According to r2SCAN meta-GGA, Pd2Ac5O12 (space group C2/m, monoclinic) has an E_hull of 14 meV/atom, a cohesive energy per atom of 5.74 eV/atom, a density of states at the Fermi energy of 0.40 per eV per atom, a bare Sommerfeld coefficient of 17.7 mJ/(mol K²), a ρ_calc of 8.07 g/cm³ and a ΔH_f (incl. SOC) of -2.594 eV/atom.
According to r2SCAN meta-GGA, Pd2MgSb (space group P6_3/mmc, hexagonal) has an E_hull of 45 meV/atom, a cohesive energy per atom of 3.69 eV/atom, a density of states at the Fermi energy of 0.27 per eV per atom, a bare Sommerfeld coefficient of 2.56 mJ/(mol K²), a ρ_calc of 8.31 g/cm³ and a ΔH_f (incl. SOC) of -0.571 eV/atom.
According to r2SCAN meta-GGA, InNi3As (space group Pmmn, orthorhombic) has an E_hull of 25 meV/atom, a cohesive energy per atom of 4.06 eV/atom, a density of states at the Fermi energy of 0.50 per eV per atom, a bare Sommerfeld coefficient of 5.90 mJ/(mol K²) and a ρ_calc of 8.87 g/cm³.
According to r2SCAN meta-GGA, Mg2ScY3 (space group P4/mmm, tetragonal) has an E_hull of 29 meV/atom, a cohesive energy per atom of 3.35 eV/atom, a density of states at the Fermi energy of 0.98 per eV per atom, a bare Sommerfeld coefficient of 13.80 mJ/(mol K²) and a ρ_calc of 3.52 g/cm³.
At the r2SCAN meta-GGA level, CuCoSc3 (space group Fmmm, orthorhombic) shows an E_hull of 74 meV/atom, a cohesive energy per atom of 4.31 eV/atom, a density of states at the Fermi energy of 0.62 per eV per atom, a bare Sommerfeld coefficient of 7.35 mJ/(mol K²) and a ρ_calc of 4.77 g/cm³.
At the r2SCAN meta-GGA level, Hf2Ni6Ge (space group P-3m1) shows an E_hull of 96 meV/atom, a cohesive energy per atom of 5.38 eV/atom, a density of states at the Fermi energy of 0.61 per eV per atom, a bare Sommerfeld coefficient of 13.05 mJ/(mol K²), a ρ_calc of 11.04 g/cm³ and a ΔH_f (incl. SOC) of -0.435 eV/atom.
At the r2SCAN meta-GGA level, Zn2Pd2Ba (space group Fddd, orthorhombic) shows an E_hull of 34 meV/atom, a cohesive energy per atom of 3.19 eV/atom, a density of states at the Fermi energy of 0.39 per eV per atom, a bare Sommerfeld coefficient of 4.60 mJ/(mol K²) and a ρ_calc of 7.13 g/cm³.
At the r2SCAN meta-GGA level, Ga9Co3Lu2 (space group Cmcm, orthorhombic) shows an E_hull of 0.0 meV/atom, a cohesive energy per atom of 3.89 eV/atom, a density of states at the Fermi energy of 0.34 per eV per atom, a bare Sommerfeld coefficient of 11.1 mJ/(mol K²) and a ρ_calc of 9.14 g/cm³.
According to r2SCAN+rVV10, Bi3Ca4Sr2O2 (space group I4/mmm, tetragonal) has an E_hull of 112 meV/atom, a cohesive energy per atom of 4.18 eV/atom, a density of states at the Fermi energy of 0.41 per eV per atom, a bare Sommerfeld coefficient of 10.6 mJ/(mol K²), a ρ_calc of 5.53 g/cm³ and a ΔH_f (incl. SOC) of -1.816 eV/atom.
According to r2SCAN meta-GGA, VTaLi2S4 (space group P-6m2, hexagonal) has an E_hull of 18 meV/atom, a cohesive energy per atom of 4.84 eV/atom, a density of states at the Fermi energy of 0.09 per eV per atom, a bare Sommerfeld coefficient of 1.68 mJ/(mol K²), a ρ_calc of 5.06 g/cm³ and a ΔH_f (incl. SOC) of -1.388 eV/atom.
At the r2SCAN meta-GGA level, InTi4AsN2 (space group P-6m2, hexagonal) shows an E_hull of 48 meV/atom, a cohesive energy per atom of 5.51 eV/atom, a density of states at the Fermi energy of 0.47 per eV per atom, a bare Sommerfeld coefficient of 8.80 mJ/(mol K²) and a ρ_calc of 6.24 g/cm³.
At the r2SCAN meta-GGA level, ZnZr2N (space group Cmcm, orthorhombic) shows an E_hull of 27 meV/atom, a cohesive energy per atom of 5.56 eV/atom, a density of states at the Fermi energy of 0.48 per eV per atom, a bare Sommerfeld coefficient of 4.52 mJ/(mol K²) and a ρ_calc of 6.97 g/cm³.
According to r2SCAN meta-GGA, Zn2Sr3Si2 (space group C2/m, monoclinic) has an E_hull of 84 meV/atom, a cohesive energy per atom of 2.90 eV/atom, a density of states at the Fermi energy of 0.52 per eV per atom, a bare Sommerfeld coefficient of 8.54 mJ/(mol K²) and a ρ_calc of 3.98 g/cm³.
According to r2SCAN meta-GGA, TiZr3As2P2 (space group P3m1, trigonal) has an E_hull of 11 meV/atom, a cohesive energy per atom of 5.71 eV/atom, a density of states at the Fermi energy of 0.31 per eV per atom, a bare Sommerfeld coefficient of 5.76 mJ/(mol K²) and a ρ_calc of 5.93 g/cm³.
According to r2SCAN meta-GGA, Zn2AuMn (space group F-43m, cubic) has an E_hull of 44 meV/atom, a cohesive energy per atom of 2.58 eV/atom, a density of states at the Fermi energy of 0.33 per eV per atom, a bare Sommerfeld coefficient of 3.12 mJ/(mol K²), a ρ_calc of 10.56 g/cm³ and a ΔH_f (incl. SOC) of -0.198 eV/atom.
At the r2SCAN meta-GGA level, Nb3Fe4B7 (space group Cmcm) shows an E_hull of 28 meV/atom, a cohesive energy per atom of 6.34 eV/atom, a density of states at the Fermi energy of 0.31 per eV per atom, a bare Sommerfeld coefficient of 10.2 mJ/(mol K²) and a ρ_calc of 7.28 g/cm³.
At the r2SCAN meta-GGA level, ZnAu4Mg2Ge (space group R-3m, rhombohedral) shows an E_hull of 85 meV/atom, a cohesive energy per atom of 3.12 eV/atom, a density of states at the Fermi energy of 0.28 per eV per atom, a bare Sommerfeld coefficient of 5.28 mJ/(mol K²), a ρ_calc of 11.82 g/cm³ and a ΔH_f (incl. SOC) of -0.310 eV/atom.
According to r2SCAN meta-GGA, Ga3Pt3Mg (space group R-3, rhombohedral) has an E_hull of 25 meV/atom, a cohesive energy per atom of 4.61 eV/atom, a density of states at the Fermi energy of 0.26 per eV per atom, a bare Sommerfeld coefficient of 4.20 mJ/(mol K²), a ρ_calc of 11.93 g/cm³ and a ΔH_f (incl. SOC) of -0.689 eV/atom.
According to r2SCAN+rVV10, MgY4S2 (space group Cmcm, orthorhombic) has an E_hull of 22 meV/atom, a cohesive energy per atom of 4.95 eV/atom, a density of states at the Fermi energy of 0.62 per eV per atom, a bare Sommerfeld coefficient of 10.15 mJ/(mol K²) and a ρ_calc of 4.16 g/cm³.
According to r2SCAN meta-GGA, Pd3Y7 (space group P6_3mc, hexagonal) has an E_hull of 6 meV/atom, a cohesive energy per atom of 4.68 eV/atom, a density of states at the Fermi energy of 1.10 per eV per atom, a bare Sommerfeld coefficient of 25.9 mJ/(mol K²) and a ρ_calc of 5.76 g/cm³.
According to r2SCAN meta-GGA, Zn16IrZr2 (space group R3m, rhombohedral) has an E_hull of 36 meV/atom, a cohesive energy per atom of 2.44 eV/atom, a density of states at the Fermi energy of 0.25 per eV per atom, a bare Sommerfeld coefficient of 11.2 mJ/(mol K²), a ρ_calc of 8.45 g/cm³ and a ΔH_f (incl. SOC) of -0.222 eV/atom.
According to r2SCAN meta-GGA, OsMg3O6 (space group R-3, rhombohedral) has an E_hull of 23 meV/atom, a cohesive energy per atom of 5.24 eV/atom, a density of states at the Fermi energy of 0.32 per eV per atom, a bare Sommerfeld coefficient of 7.6 mJ/(mol K²), a ρ_calc of 5.52 g/cm³ and a ΔH_f (incl. SOC) of -2.212 eV/atom.
At the r2SCAN+rVV10 level, La6SbAs5 (space group C2/m, monoclinic) shows an E_hull of 14 meV/atom, a cohesive energy per atom of 5.39 eV/atom, a density of states at the Fermi energy of 0.03 per eV per atom, a bare Sommerfeld coefficient of 0.8 mJ/(mol K²), a ρ_calc of 6.07 g/cm³ and a ΔH_f (incl. SOC) of -1.771 eV/atom.
At the r2SCAN+U level, IrMnAsO6 (space group P-31c, trigonal) shows an E_hull of 78 meV/atom, a density of states at the Fermi energy of 0.17 per eV per atom, a bare Sommerfeld coefficient of 3.60 mJ/(mol K²), a ρ_calc of 7.19 g/cm³ and a ΔH_f (incl. SOC) of -1.409 eV/atom.